DFT results

Formula  Symmetry  Method  Result
In2Ge2ScGaS6  C2  DFT (PBEsol)  frequency of the lowest Γ-point optical mode (negative values denote imaginary frequencies) -91.71 cm^-1
Mo3Pt  P2/m  HSE06 hybrid DFT  frequency of the lowest Γ-point optical mode (negative values denote imaginary frequencies) 69.22 cm^-1
ScTiCu4Al2  P4/mmm  DFT (PBEsol)  frequency of the lowest Γ-point optical mode (negative values denote imaginary frequencies) 67.05 cm^-1; phonon-limited basal-plane resistivity at 300 K 13.61 micro-ohm cm; 300 K lattice-scattering resistivity along c 13.87 micro-ohm cm; λ 0.199; mean free path le of conduction electrons at 300 K 12.37 nm
WCoIr  Imm2  PET-OMat-S (machine-learned potential)  frequency of the lowest Γ-point optical mode (negative values denote imaginary frequencies) 107.7 cm^-1